DFT results

At the r2SCAN+rVV10 level, monoclinic C4H2Cl2N2 (P21/c) shows an elastic tensor component C11 of 23.8 GPa, an elastic tensor component C12 of 12.4 GPa, an elastic tensor component C13 of 8.1 GPa, an elastic tensor component C22 of 27.2 GPa, an elastic tensor component C23 of 4.8 GPa and an elastic tensor component C33 of 16.9 GPa.
At the r2SCAN meta-GGA level, cubic OsW2Ti (F-43m) shows a density of 16.47 g/cc, an energy above the lowest-energy combination of other phases of 147 meV atom⁻¹, a cohesive energy (E_coh) of 7.44 eV/atom and a DOS(EF) of 0.27 per eV per atom.
According to HSE06 hybrid DFT, rhombohedral W3TiK2O12 (R-3m) has a calculated band gap of 3.9 eV.
At the r2SCAN meta-GGA level, rhombohedral GaPd2Sc4 (R-3m) shows an ωp of 3.07 eV, a root mean square (RMS) electron velocity on the Fermi surface of 2.84 ×10⁵ m/s, a product of resistivity and mean free path of 15.8 ×10⁻¹⁶ Ω m², a lowest Drude plasma frequency of 2.66 eV, a plasma frequency along the direction where it is highest of 3.25 eV and a product of resistivity and electron mean free path along the most favourable axis of 14.1 ×10⁻¹⁶ Ω m².
According to DFT (PBEsol), trigonal Zn2CaSrSi2 (P-3m1) (remark: without LO-TO splitting) has a highest Γ-point phonon frequency of 311 cm⁻¹.
According to r2SCAN meta-GGA, tetragonal Ga2Ti2Hf (P4/mbm) has a Fermi-level DOS including spin-orbit effects of 0.75 per eV per atom.
At the r2SCAN+U level, Fr2RbMnO4 (Imm2) shows a magnetic moment of 0.0 μB per atom.
According to HSE06 + SOC, orthorhombic In3GeO6 (Cmc21) has a σaa/τ at zero doping and T = 300 K of 180 ×10¹⁸ per Ω m s, a σaa/τ at zero doping and T = 600 K of 180 ×10¹⁸ per Ω m s, a σaa/τ at zero doping and T = 900 K of 180 ×10¹⁸ per Ω m s, an undoped electrical conductivity over relaxation time along the b axis at room temperature of 200 ×10¹⁸ per Ω m s, an undoped electrical conductivity over relaxation time along the b axis at 600 K of 200 ×10¹⁸ per Ω m s and an undoped electrical conductivity over relaxation time along the b axis at 900 K of 200 ×10¹⁸ per Ω m s.
According to DFT (PBEsol), monoclinic VTi2WC4 (C2/m) (remark: without LO-TO splitting) has a highest Γ-point phonon frequency of 755 cm⁻¹.
According to r2SCAN+U, monoclinic NiCuP2O7 (C2) has a calculated band gap of 1.3 eV.
At the r2SCAN+rVV10 level, triclinic C16H12Cl2CuN2O6 (P-1) shows an energy above the convex hull of 440 meV atom⁻¹, a cohesive energy (E_coh) of 4.89 eV/atom and a density of 1.94 g/cc.
According to r2SCAN meta-GGA, a hole trapped by its own lattice distortion in orthorhombic Sn2OCN2 (Pccn) (remark: no self-trapped carrier was found) has a polaron self-trapping energy of 0.00 eV.
At the r2SCAN meta-GGA level, tetragonal YbB2H8 (P42/m) shows a cell volume per atom of 9 Å^3/atom.
According to r2SCAN+rVV10, an Ir (001) coating on Ga2O3 (100) (β-gallia structure) has an interlayer distance at the interface of 2.22 Å.
At the HISS level, monoclinic CrMoSb4 (Cm) (+1.2% biaxial strain in the (001) plane) shows a magnetic moment of 0.0 μB per atom.
At the HSE06 + SOC level, holes in ZrSnS3 (Pnma) shows a (PF/τ)_max (300 K) of 5.4 ×10¹⁰ W/(m K² s), a (PF/τ)_max (600 K) of 12 ×10¹⁰ W/(m K² s) and a (PF/τ)_max (900 K) of 17 ×10¹⁰ W/(m K² s).
At the r2SCAN+rVV10 level, C5H9NO (P21/c) shows an electron effective mass of 2.80 m0.
At the r2SCAN meta-GGA level, orthorhombic InHg2Au2PdLa3 (Amm2) shows a product of resistivity and electron mean free path along the least favourable axis of 24.2 ×10⁻¹⁶ Ω m².
According to PET-MAD-S 1.6 (machine-learned potential), Nb5Pt (C2/m) has a cell volume per atom of 18 Å^3/atom.
At the r2SCAN+rVV10 level, monoclinic PdSiSe3 (C2/m) shows a magnetic moment of 0.0 μB per atom.
According to Boltzmann equation in r2SCAN+U, Mg4NiO5 (I4/mmm) (temperature: 300) has a mean phonon Γ/ω at room temperature (r2SCAN+U BTE) of 0.85 % and a coherence fraction κC/κL at room temperature (r2SCAN+U, BTE) of 1.85 %.
At the r2SCAN+rVV10 level, 3C-Ag (100) grown on orthorhombic LaYO3 (100) shows a shortest nearest-neighbor distance across the interface of 2.34 Å and a dipole potential step across the interface of 1.16 eV.
According to r2SCAN+rVV10, monoclinic Ca5BaTe6 (C2/m) (at 300 K) has a cutoff frequency for 50% of the phonon heat transport of 38 cm⁻¹ and a cutoff frequency for 90% of the phonon heat transport of 81 cm⁻¹.
At the r2SCAN meta-GGA level, tetragonal InNi9Zr2 (P4/mmm) shows a cell volume per atom of 13 Å^3/atom.